{"compound": "HgCdTeS", "space_group": "Cc", "method": "PET-OMat-S (machine-learned potential)", "volume of the unit cell [Å³]": 499.9, "number of formula units Z": 4, "volume per atom [Å³]": 31.25}
{"compound": "Sn₂Ca₃SrO₈", "space_group": "Pm", "method": "hybrid DFT (HSE06)", "volume of the conventional unit cell [Å³]": 188.3, "number of formula units Z": 1, "volume per atom [Å³]": 13.45}
{"compound": "NaCl-type tin(II) selenide", "method": "WC", "unit-cell volume (8 atoms) [Å³]": 210.8}
{"compound": "CrLiGeO₄", "space_group": "Cmcm", "method": "r2SCAN+U", "volume of the conventional unit cell [Å³]": 280.6, "number of atoms in the cell": 28}
{"compound": "tetragonal perovskite lead titanium oxide", "method": "DFT (PBEsol)", "unit cell volume (Z = 1) [Å³]": 62.59}
{"compound": "LiSrMoN3", "space_group": "Pna21", "method": "DFT (r2SCAN)", "cell volume (24 atoms) [Å³]": 382.6}
{"compound": "GeSiO4", "space_group": "Cmmm", "method": "DFT (PBEsol)", "unit cell volume [Å³]": 104.4, "number of formula units Z": 2}
{"compound": "CoAuSe₂", "space_group": "R3m", "method": "revPBE", "unit cell volume (hexagonal axes, 12 atoms) [Å³]": 266.8}
{"compound": "AlInSb₂", "space_group": "F4̄3m", "method": "PBE+D3(BJ)", "unit cell volume [Å³]": 2067, "number of formula units Z": 16}
{"compound": "PbAu", "space_group": "P6₃/mmc", "method": "DFT (r2SCAN)", "volume of the conventional unit cell (Z = 2) [Å³]": 102.0}
{"compound": "pentavanadium octasulfide (V₅S₈)", "space_group": "C2/m", "method": "DFT (PBEsol)", "volume of the conventional unit cell (26 atoms) [Å³]": 403.1}
{"compound": "PtMoZr₂", "space_group": "Fm3̄m", "method": "LAK", "cell volume [Å³]": 305.2, "number of formula units Z": 4}
{"compound": "Sn3Si7", "space_group": "R3m", "method": "GFN1-xTB (tight binding)", "conventional cell volume (hexagonal axes) [Å³]": 748.5, "number of atoms in the cell": 30}
{"compound": "Nb2MoWO10", "space_group": "P-4m2", "method": "DFT (PBEsol)", "unit cell volume [Å³]": 195.4, "number of formula units Z": 1}
{"compound": "CsSnCO3F", "space_group": "P-6m2", "method": "DFT (r2SCAN)", "unit cell volume (7 atoms) [Å³]": 122.8, "volume per atom [Å³]": 17.54}
{"compound": "hexagonal GaInO₃", "method": "SevenNet-0 (machine-learned potential)", "unit-cell volume [Å³]": 119.8, "number of atoms in the cell": 10}